- Bi₃Mn₂O₇ (P2₁): r2SCAN+U single-crystal elastic constant C11 96.3 GPa, single-crystal elastic constant C12 14.9 GPa, single-crystal elastic constant C13 32.2 GPa, single-crystal elastic constant C22 66.6 GPa, single-crystal elastic constant C23 47.3 GPa, single-crystal elastic constant C33 119 GPa
- CoPt3 (P4/nmm): DFT-r2SCAN (remark: doubtful) lowest ω_opt(Γ) (< 0 if imaginary) 42.94 1/cm
- Ta₃Sn/GaP(100): DFT-r2SCAN interface energy 0.67 J m-2
- (100)-oriented In₂GaAlTe₄ surface (C2), 7.0 Å slab: DFT-r2SCAN surface electron affinity 3.87 eV
- rock-salt YbSe (Fm-3m): rev-vdW-DF2 formation energy from the elements -1.99 eV/atom [experimental value: formation enthalpy -443.9 kJ/mol (298 K)]
- palladium silicide (Pd₂Si) (Pnma), (Pd_Si + Si_Pd) defect complex, charge: 0: DFT-r2SCAN total energy change on exchanging the positions of two nearby atoms 2.75 eV
- Ca₆IrTe₂ (P6̄2m): r2SCAN+rVV10 unscreened free-carrier plasma energy ħω_p 1.46 eV, lowest of the three principal unscreened plasma energies 0.94 eV, lowest plasmon frequency 9.44 eV, threshold photon energy ħω_ib for interband absorption 0.36 eV, solar absorptance of an opaque sample 57 %, luminous transmittance of a 10 nm thick film 47 %
- BaGe₂As₂ (P4₂mc), tin-on-arsenic substitution (Sn_As): r2SCAN+rVV10 with HSE06 band edges 0–0 transition energy for electron capture starting from charge state 0 0.41 eV, relaxation energy E_rel (electron capture, initial charge 0) 0.12 eV, average phonon energy ⟨ħω⟩ for electron trapping at a defect of charge 0 17 meV, Huang–Rhys factor (lower bound) for electron capture in the 0 charge state 7.5, classical electron capture barrier ΔE_b (initial charge 0) 0.17 eV, luminescence band maximum for radiative capture of an electron by the defect with charge 0 0.29 eV
- YFeCo (Imma): DFT-r2SCAN D_calc 6.99 g cm⁻³, ΔE vs. competing phases 72 meV/atom, atomisation energy per atom 4.58 eV/atom, D(E_F) 0.51 per eV per atom
- Hf8Ti2FeSb5 (I422): DFT-r2SCAN DOS at E_F with SOC 0.67 per eV per atom
- CeTeI (Pmmn): DFT-HSE06 theoretical electronic band gap 2.59 eV
- Rb4HCl3 (Cmmm), at 4 GPa: DFT-PBEsol V/N 28.0 A^3/atom
- Cu₃AuZn₂ (C2/c): DFT-r2SCAN average Bader volume per Cu atom 12.2 Å³, average Bader volume per Au atom 19.6 Å³, average Bader volume per Zn atom 12.2 Å³
- NaAg₃Ge₂O₆ (P1): DFT-r2SCAN D_calc 5.62 g cm⁻³, ΔE vs. competing phases 71 meV/atom, atomisation energy per atom 4.07 eV/atom
- Cd3Zn3S2Te4 (P3m1): DFT-PBEsol C44 14.54 GPa, VRH Poisson's ratio 0.345, aggregate compressional wave velocity V_P 3.633 km/s, transverse wave speed c_T in a polycrystalline solid 1.768 km/s, Debye temperature (elastic) 195.0 K
- La₂IrAgZn₄ (Amm2): DFT-r2SCAN La 5d projected DOS at the Fermi level (states/eV per La atom) 0.82, La 4f projected DOS at the Fermi level (states/eV per La atom) 0.12, Ir 5d projected DOS at the Fermi level (states/eV per Ir atom) 0.41, Ag 4d projected DOS at the Fermi level (states/eV per Ag atom) 0.037, Zn 3d projected DOS at the Fermi level (states/eV per Zn atom) 0.009
- V₃Mo₃Al₂ (R32): DFT-r2SCAN relative change in magnetic moment per unit volumetric strain, (dM/M)/(dV/V) 5.59, bulk modulus under hydrostatic loading 201 GPa
- BiCdSe₂Br (Pnma): r2SCAN+rVV10 average Bader volume per Bi atom 24.7 Å³, average Bader volume per Cd atom 17.6 Å³, average Bader volume per Se atom 29.9 Å³, average Bader volume per Br atom 33.1 Å³
- V₂RuB₂ (Cmmm): DFT-r2SCAN free-carrier plasma frequency 5.10 eV, rms Fermi velocity ⟨v_F²⟩^(1/2) 4.04 ×10⁵ m/s, ρλ 8.21 ×10⁻¹⁶ Ω m², lowest free-carrier plasma energy 4.52 eV, maximum Drude plasma frequency 5.58 eV, product of resistivity and electron mean free path along the most favourable axis 6.77 ×10⁻¹⁶ Ω m²
- Sc₇Cl₁₂ (R3): DFT-r2SCAN single-crystal elastic constant C15 1.6 GPa
- Cs₂Hf(BO₃)₂ (R3̄m): r2SCAN+rVV10 ΔE_hull 0.0 meV/atom, atomisation energy per atom 6.31 eV/atom, D_calc 5.57 g cm⁻³, formation energy per atom including spin-orbit coupling -2.862 eV/atom
- Zr₁₂In₃Sb (Pmmm): DFT-r2SCAN distance between nearest zirconium atoms 2.79 Å, d_NN(Zr–In) 3.14 Å, d_NN(Zr–Sb) 3.14 Å
- AgAuZn₂ (P4/mmm): DFT-r2SCAN L* 88, CIELAB a* 0.00, b* value 0.00, CIE 1976 a,b chroma 0.00
- TaNbAsBi (Pc): DFT-HSE06 theoretical electronic band gap 0.00 eV
- Ti₃WN₆ (R3̄): DFT-r2SCAN D_calc 6.37 g cm⁻³, atomisation energy per atom 6.28 eV/atom
- Ba₃Zn₃Bi (P6₃/m): DFT-r2SCAN DOS(E_F) 0.44 per eV per atom
- CdBeS2 (Pna21), Li on Be's site: r2SCAN with HSE06 band edges 0–0 transition energy for electron capture starting from charge state 0 2.93 eV, relaxation energy E_rel (electron capture, initial charge 0) 0.61 eV, average phonon energy ⟨ħω⟩ for electron trapping at a defect of charge 0 41 meV, Huang–Rhys factor (lower bound) for electron capture in the 0 charge state 14.9, classical electron capture barrier ΔE_b (initial charge 0) 2.22 eV, luminescence band maximum for radiative capture of an electron by the defect with charge 0 2.33 eV
- CuNiSbSe₃ (P2₁2₁2₁): DFT-r2SCAN V/N 21.5 A^3/atom
- Ti₂CN (P3m1): N12 DOS within ~0.4 eV of E_F 0.311 states/eV per atom
- C6H5Cu2N5 (P21/c), Cu vacancy, site 4e at 0.02 0.07 0.09: DFT-HSE06 E(+1/0) - E_VBM 0.26 eV, E_CBM - E(+1/0) 2.75 eV, E(0/-1) - E_VBM 0.90 eV, E_CBM - E(0/-1) 2.10 eV
- half-Heusler LiZnP(110) grown on tetragonal CuGaSe₂(110): r2SCAN+rVV10 ideal work of separation (W_sep) 1.33 J m-2, minimum atom–atom distance between film and substrate 2.26 Å, interface dipole barrier -0.898 eV
- LuBiO₃ (R3̄), 4 GPa: DFT-PBEsol lowest ω_opt(Γ) (< 0 if imaginary) 107.2 1/cm, mean high-frequency relative permittivity 5.774, static refractive index n(0) averaged over directions 2.403, birefringence (n_e − n_o) -0.040